Computed values

| Crystal | Symmetry | Theory | Volume of the conventional unit cell (hexagonal axes, 30 atoms) [Å³] |
|---|---|---|---|
| Ga3Sb2P5 | R3m, rhombohedral | PET-OMAD-S (machine-learned potential) | 642.5 |